Calculated properties

## Al₄O₁₅Sr₆Y₂ (#5)
r²SCAN results
rate of change of the band gap with pressure: 58.0 meV/GPa
computed hydrostatic deformation potential of the gap (dE_g/dlnV): -5.93 eV
computed direct-gap volume deformation potential aV: -5.61 eV
hydrostatic bulk modulus: 102 GPa

## Ba2LaCu6 (P6/mmm)
r²SCAN results
bare plasma frequency ωpl: 4.01 eV
rms electron group velocity at EF: 4.71 ×10⁵ m/s
ρλ: 15.8 ×10⁻¹⁶ Ω m²
minimum plasma frequency: 3.50 eV
plasma frequency along the direction where it is highest: 4.24 eV
resistivity × MFP along the best axis: 14.8 ×10⁻¹⁶ Ω m²

## CsCl-type RuSi (Pm-3m), (211) surface
r²SCAN results
specific surface energy: 1.99 J m-2

## BaCe₂S₅Zn (#140)
r²SCAN results
Ba-site Vzz: -3.63 ×10²¹ V/m²
Ba quadrupolar asymmetry parameter ηQ: 0.09
Ba quadrupolar coupling constant CQ (absolute value): 20.7 MHz
highest nuclear quadrupole resonance frequency of barium: 10.4 MHz
Zn-site Vzz: -2.83 ×10²¹ V/m²
Zn quadrupolar asymmetry parameter ηQ: 0.04

## Cu₅Ni₆Pt (#71)
r²SCAN results
density of states at the Fermi level with spin-orbit coupling: 0.86 per eV per atom
E_coh with spin-orbit coupling: 4.30 eV/atom

## CeAu2Al2 (P4/nmm)
r²SCAN results
Ce 5d electron count per atom (filled states): 2.2
Ce 5d-band center vs. EF (occupied states): -2.28 eV
Ce 4f electron count per atom (filled states): 1.1
Ce 4f-band center vs. EF (occupied states): -0.45 eV
Au 5d electron count per atom (filled states): 9.5
Au 5d-band center vs. EF (occupied states): -5.43 eV

## AgBa₂CuF₂S₂ (#115), holes in the valence band
HSE06 + spin-orbit coupling results
Seebeck coefficient (1e+18 cm⁻³ doping, 300 K): 634 μV/K
Seebeck coefficient (1e+19 cm⁻³ doping, 300 K): 435 μV/K
Seebeck coefficient (1e+20 cm⁻³ doping, 300 K): 237 μV/K
Seebeck coefficient (1e+21 cm⁻³ doping, 300 K): 57 μV/K

## O₆PtRb₂Y₂ (#12)
HSE results
computed Eg^dir: 4.08 eV
computed Eg^SOC: 3.92 eV
computed SOC-corrected minimum direct gap: 3.92 eV

## VN (vanadium mononitride) (#109), holes in the valence band
HSE06 + spin-orbit coupling results
maximum power factor per unit relaxation time (PF/τ) at room temperature: 6.7 ×10¹⁰ W/(m K² s)
maximum power factor per unit relaxation time (PF/τ) at 600 K: 20 ×10¹⁰ W/(m K² s)
maximum power factor per unit relaxation time (PF/τ) at 900 K: 36 ×10¹⁰ W/(m K² s)

## Co₂FeGe (#123), +0.8% biaxial strain parallel to (001)
r²SCAN results
density of states within about 0.2 eV of the Fermi energy: 0.268 states/eV per atom
average vF: 5.728 10⁵ m/s
spin polarization ratio near the Fermi energy: 21.23 %
largest local magnetic moment (spin contribution): 3.043 Bohr magnetons

## SrLaScHfO6 (R3), temperature: 300
Boltzmann equation in PET-MAD, on a structure that the potential relaxed and DFT didn't results
MLIP-BTE average phonon linewidth normalized by frequency at room temperature: 8.22 %

## Al₃La₃O₁₂Sc₂ (#230), temperature: 200
r²SCAN results
four-phonon scattering rate of heat-carrying phonons normalized to their total rate at 200 K (Boltzmann equation, r2SCAN functional): 2.0 %

## YScZrO5 (P-1)
r²SCAN results
calculated density: 5.02 g/cm³
decomposition energy (negative if stable): 24 meV atom⁻¹
atomisation energy per atom: 7.32 eV/atom

## Cu₂O(110)/CdZnTe₂(001) [zincblende (100)] interface
r2SCAN+rVV10 results
smallest cross-interface atomic separation: 1.94 Å

## CeOs4P12 (Im-3)
HSE06+D3 results
formation energy: -0.85 eV/atom

## Ga₃Ge₄Ni₃ (#229), H interstitial defect (Hᵢ)
r²SCAN results
change in the cell's net magnetic moment due to a single hydrogen interstitial: 0.00 Bohr magnetons